First-principles data

1. monoclinic Ba3Zn2Sn4 (C2/m): r2SCAN 46 component of the elastic stiffness tensor in Voigt notation -3.8 GPa